Computed values

NaCa2SbO (P4/mmm, no. 123) / r2SCAN+rVV10 / unit cell volume (Z = 1): 104.4 Å³ / volume per atom: 20.87 Å³
Ta2FeCoCu4 (Cmmm, no. 65) / PET-OMat-S (machine-learned potential) / volume of the unit cell: 206.0 Å³ / number of formula units Z: 2
Mn2GaC (C2/m, no. 12) / r2SCAN / unit cell volume (8 atoms): 90.93 Å³
MgNiF6 (P312) / r2SCAN+U / conventional cell volume (8 atoms): 84.64 Å³
GdPt (Pnma, no. 62) / vdW-DF2 / unit cell volume: 201.2 Å³ / number of atoms in the cell: 8
SrPdGa3 (Cmcm, no. 63) / r2SCAN / unit-cell volume (20 atoms): 403.0 Å³
CuPtS2 (C2/m, no. 12) / r2SCAN / conventional cell volume (Z = 4): 284.0 Å³
Rb2Na3(N3)5 (P-1, no. 2) / r2SCAN / unit-cell volume: 331.0 Å³ / number of formula units Z: 1